| Formula | Space group | Functional | Remark | Result |
|---|---|---|---|---|
| HfCu₄Se₄ | I4̄2m | r2SCAN | signs depend on the cell's orientation | piezoelectric stress coefficient e14 0.00 C/m²; piezoelectric stress coefficient e36 -0.10 C/m² |
| SnScFe₂O₆ | P1 | r2SCAN+U and HSE06 | signs depend on the cell's orientation | piezoelectric stress coefficient e21 -0.09 C/m²; piezoelectric stress coefficient e22 0.18 C/m²; piezoelectric stress coefficient e23 -0.01 C/m²; piezoelectric stress coefficient e24 -0.32 C/m²; piezoelectric stress coefficient e25 0.06 C/m²; piezoelectric stress coefficient e26 -0.07 C/m² |
| MnInAlS4 | I-4 | r2SCAN and HSE06 | signs depend on the cell's orientation | piezoelectric stress coefficient e14 0.16 C/m²; piezoelectric stress coefficient e15 0.01 C/m²; piezoelectric stress coefficient e31 -0.03 C/m²; piezoelectric stress coefficient e36 0.28 C/m² |
| GeAsP | C2 | r2SCAN+rVV10 and r2SCAN | signs depend on the cell's orientation | piezoelectric stress coefficient e34 0.01 C/m²; piezoelectric stress coefficient e36 -0.01 C/m² |
| ordered Cd₀.₂₅Zn₀.₇₅Se | P4̄m2 | r2SCAN+rVV10 and r2SCAN | signs depend on the cell's orientation | piezoelectric stress coefficient e15 -0.13 C/m²; piezoelectric stress coefficient e31 -0.08 C/m² |
| SrSbAsO6 | P312 | r2SCAN | signs depend on the cell's orientation | piezoelectric stress coefficient e14 -0.04 C/m²; piezoelectric stress coefficient e22 0.23 C/m² |
| HgCdTe2 | I-42d | r2SCAN+rVV10 and r2SCAN | signs depend on the cell's orientation | piezoelectric stress coefficient e14 0.08 C/m²; piezoelectric stress coefficient e36 0.08 C/m² |
| SrTiIrO6 | P312 | r2SCAN and HSE06 | signs depend on the cell's orientation | piezoelectric stress coefficient e14 -0.13 C/m²; piezoelectric stress coefficient e22 0.55 C/m² |
| Nb₂P₄O₁₅ | P2₁ | r2SCAN | signs depend on the cell's orientation | piezoelectric stress coefficient e14 0.02 C/m²; piezoelectric stress coefficient e16 -0.01 C/m²; piezoelectric stress coefficient e21 0.01 C/m²; piezoelectric stress coefficient e22 0.08 C/m²; piezoelectric stress coefficient e23 0.03 C/m²; piezoelectric stress coefficient e25 -0.01 C/m² |
| 21H-SiC | - | r2SCAN | signs depend on the cell's orientation | piezoelectric stress coefficient e15 0.03 C/m²; piezoelectric stress coefficient e22 -0.01 C/m²; piezoelectric stress coefficient e31 0.00 C/m²; piezoelectric stress coefficient e33 0.02 C/m² |
| V₂ZrSr₃O₉ | C2 | r2SCAN+U and HSE06 | signs depend on the cell's orientation | piezoelectric stress coefficient e34 -1.28 C/m²; piezoelectric stress coefficient e36 -0.76 C/m² |
| CaOHCl | P6₃mc | r2SCAN | signs depend on the cell's orientation | piezoelectric stress coefficient e15 -0.18 C/m²; piezoelectric stress coefficient e31 0.23 C/m²; piezoelectric stress coefficient e33 -0.86 C/m² |
| RhBiSe | P2₁3 | r2SCAN | signs depend on the cell's orientation | piezoelectric stress coefficient e14 -0.20 C/m² |
| K3VO(CO3)(O2)2 | Cm | r2SCAN | signs depend on the cell's orientation | piezoelectric stress coefficient e31 0.02 C/m²; piezoelectric stress coefficient e32 -0.09 C/m²; piezoelectric stress coefficient e33 0.12 C/m²; piezoelectric stress coefficient e35 0.06 C/m² |
| Sn₂BaO₃ | C2 | r2SCAN | signs depend on the cell's orientation | piezoelectric stress coefficient e34 0.16 C/m²; piezoelectric stress coefficient e36 0.00 C/m² |
| FeBi₂CaO₆ | R3 | r2SCAN+U and HSE06 | signs depend on the cell's orientation | piezoelectric stress coefficient e11 -1.18 C/m²; piezoelectric stress coefficient e14 -0.86 C/m²; piezoelectric stress coefficient e15 -0.95 C/m²; piezoelectric stress coefficient e22 -0.66 C/m²; piezoelectric stress coefficient e31 -1.89 C/m²; piezoelectric stress coefficient e33 -0.75 C/m² |
| Ba4As2S | I-42d | r2SCAN+rVV10 and r2SCAN | signs depend on the cell's orientation | piezoelectric stress coefficient e14 0.01 C/m²; piezoelectric stress coefficient e36 0.27 C/m² |
| Zn₂GeSiAs₄ | I4̄ | r2SCAN | signs depend on the cell's orientation | piezoelectric stress coefficient e14 -0.07 C/m²; piezoelectric stress coefficient e15 0.01 C/m²; piezoelectric stress coefficient e31 -0.02 C/m²; piezoelectric stress coefficient e36 -0.16 C/m² |
| IrSnGaS₂ | Cm | r2SCAN | signs depend on the cell's orientation | piezoelectric stress coefficient e11 -0.51 C/m²; piezoelectric stress coefficient e12 -0.47 C/m²; piezoelectric stress coefficient e13 -0.21 C/m²; piezoelectric stress coefficient e15 -0.06 C/m²; piezoelectric stress coefficient e24 -0.40 C/m²; piezoelectric stress coefficient e26 0.15 C/m² |
| InMnLa₃S₇ | P6₃ | r2SCAN and HSE06 | signs depend on the cell's orientation | piezoelectric stress coefficient e14 -0.04 C/m²; piezoelectric stress coefficient e15 0.00 C/m²; piezoelectric stress coefficient e31 -0.02 C/m²; piezoelectric stress coefficient e33 -1.52 C/m² |
| WLu₂O₆ | P2₁2₁2₁ | r2SCAN | signs depend on the cell's orientation | piezoelectric stress coefficient e14 0.16 C/m²; piezoelectric stress coefficient e25 0.70 C/m²; piezoelectric stress coefficient e36 -0.06 C/m² |
| VAg₃Se₄ | P4̄3m | r2SCAN+rVV10 and r2SCAN | signs depend on the cell's orientation | piezoelectric stress coefficient e14 -0.11 C/m² |
| LiC₅H₃O₄N₂·H₂O | P1 | r2SCAN+rVV10 and r2SCAN | signs depend on the cell's orientation | piezoelectric stress coefficient e11 0.17 C/m²; piezoelectric stress coefficient e12 0.10 C/m²; piezoelectric stress coefficient e13 -0.06 C/m²; piezoelectric stress coefficient e14 -0.09 C/m²; piezoelectric stress coefficient e15 -0.12 C/m²; piezoelectric stress coefficient e16 0.13 C/m² |